Calculated properties

LaCu2SnGe (I4mm)
functional: HISS
volume of the unit cell (10 atoms): 199.1 Å³

triclinic Ag3VO4 (P-1, #2)
functional: PBEsol
remark: doubtful: it relaxed to a cell whose proportions differ from the given one's by over 8%
unit-cell volume (Z = 2): 223.6 Å³
volume per atom: 13.98 Å³

cubic BaSrMgWO6 (F-43m, #216)
functional: r2SCAN
unit-cell volume (40 atoms): 515.2 Å³

hexagonal GdWB4 (P6/mmm, #191)
functional: r2SCAN
volume of the conventional unit cell (Z = 1): 60.90 Å³

cubic ordered RbMg0.5Zn0.5F3 (Fm-3m, #225)
functional: PBEsol
volume of the unit cell (40 atoms): 544.2 Å³
volume per atom: 13.61 Å³

orthorhombic MgSnCSe (Amm2, #38)
functional: MACE-MPA-0 (machine-learned potential)
unit cell volume (Z = 8): 668.0 Å³

orthorhombic ordered In0.75Ga0.25P (Pmm2, #25)
functional: HSE06
unit cell volume (8 atoms): 194.2 Å³

monoclinic Sr3Ag8Al3 (C2/m, #12)
functional: r2SCAN
cell volume V: 623.6 Å³
number of formula units Z: 2

CrPtAl (P63/mmc)
functional: r2SCAN
unit-cell volume (Z = 2): 88.26 Å³

BaPbTi2O6 (P4/mmm)
functional: PBEsol
unit cell volume: 123.5 Å³
number of atoms in the cell: 10

IrWO6 (P21/c)
functional: r2SCAN
cell volume (Z = 2): 204.8 Å³
volume per atom: 12.80 Å³

HgCd2Te2Se (Cmc21)
functional: r²SCAN+rVV10
unit-cell volume: 781.4 Å³
number of atoms in the cell: 24
volume per atom: 32.56 Å³